Simulation summary

Cu₂Ca₃O₄Cl₂ [I4/mmm] | SevenNet-l3i5 (machine-learned potential) | unit-cell volume (Z = 2) 327.3 Å³ | volume per atom 14.88 Å³
Nb₂N [P3̄m1] | r2SCAN meta-GGA | volume of the unit cell 41.07 Å³ | number of formula units Z 1
rock-salt PbTe [Fm-3m] | r2SCAN meta-GGA | unit cell volume 278.9 Å³ | number of formula units Z 4 | volume per atom 34.87 Å³
Zr₄O₅N₂ [Aea2] | r2SCAN meta-GGA | unit cell volume 1064 Å³ | number of formula units Z 8 | volume per atom 12.09 Å³
RhCuF₆ [R3̄] | r2SCAN meta-GGA | volume of the unit cell (hexagonal axes, Z = 3) 274.6 Å³ | volume per atom 11.44 Å³
rock-salt LaS [Fm-3m] | DFT (PBEsol) | unit-cell volume (8 atoms) 195.7 Å³ | volume per atom 24.46 Å³
SrMgInZn [R3m] | r²SCAN+SOC | unit cell volume (hexagonal axes, Z = 3) 331.3 Å³
PdMnSc₂ [P4/mmm] | r2SCAN meta-GGA | unit cell volume 73.80 Å³ | number of atoms in the cell 4
Sr3Au2O4 [P-421c] | r2SCAN meta-GGA | unit-cell volume (54 atoms) 1021 Å³ | volume per atom 18.91 Å³
Cu₁₂Sb₄S₁₃ [I4̄3m] | DFT (PBEsol) | volume of the unit cell (58 atoms) 1057 Å³
Ga₂₄Zn₂₄PO₂₄N₂₃ [Cm] | r2SCAN meta-GGA | volume of the conventional unit cell 2271 Å³ | number of atoms in the cell 192
Ta₂Ca₄O₉ [P6₃/m] | r²SCAN+D3(BJ)-ATM | cell volume V 412.3 Å³ | number of atoms in the cell 30
In₂Au₄Ca [I4/mmm] | PET-OMAD-S (machine-learned potential) | unit-cell volume (Z = 2) 282.2 Å³
Sn₂ScSbS₆ [P1] | HSE06+D3 | cell volume (40 atoms) 890.0 Å³
V₃BiO₆ [P6₃/mcm] | r²SCAN+U+rVV10 | cell volume 232.8 Å³ | number of atoms in the cell 20
InRh [P6₃/mmc] | DFT (PBEsol) | cell volume V (4 atoms) 74.84 Å³
Zr₂Hf₃Sc [P6̄2m] | PET-OMat-S (machine-learned potential) | cell volume (6 atoms) 136.9 Å³ | volume per atom 22.82 Å³
Mo5Ge3 [P63/mcm] | BEEF-vdW | unit cell volume 248.5 Å³ | number of formula units Z 2 | volume per atom 15.53 Å³
Sn₄HgS₅ [R3̄m] | MACE-MPA-0 (machine-learned potential) | unit cell volume (hexagonal axes, 30 atoms) 726.9 Å³
Ca2MgS3 [P-3m1] | WC | unit cell volume 124.2 Å³ | number of atoms in the cell 6
Al₂NiTa [P4/mmm] | SevenNet-l3i5 (machine-learned potential) | unit cell volume 58.94 Å³ | number of formula units Z 1
In₂Ti₆O [P3̄m1] | DFT-LDA | unit cell volume 137.1 Å³ | number of formula units Z 1
LiIn [Pm-3m] | DFT-LDA | unit cell volume (2 atoms) 35.22 Å³
YGaAlAs3 [C2221] | DFT (PBEsol) | unit-cell volume (24 atoms) 621.4 Å³
VNbW₂Te₈ [Imm2] | r²SCAN+rVV10 | cell volume V 633.4 Å³ | number of atoms in the cell 24
CaSe₂ [C2/c] | MACE-MPA-0 (machine-learned potential) (remark: doubtful) | unit-cell volume 314.0 Å³ | number of atoms in the cell 12
BiAu₅O₅ [C2/m] | r2SCAN meta-GGA | unit-cell volume 345.7 Å³ | number of atoms in the cell 22
Na2CeUCl8 [P2/m] | r²SCAN+U | conventional cell volume 357.8 Å³ | number of atoms in the cell 12 | volume per atom 29.82 Å³
KSnP [P63mc] | r²SCAN+rVV10 | unit cell volume (6 atoms) 174.1 Å³ | volume per atom 29.02 Å³
SnGaV₂ [P4/nmm] | r2SCAN meta-GGA | unit-cell volume 133.7 Å³ | number of formula units Z 2 | volume per atom 16.71 Å³
Li3La3Sb4 [I-43d] | r²SCAN+rVV10 | unit cell volume (40 atoms) 1006 Å³ | volume per atom 25.16 Å³
HgCu₂GeTe₃S [Cm] | r²SCAN+rVV10 | cell volume (16 atoms) 413.8 Å³ | volume per atom 25.86 Å³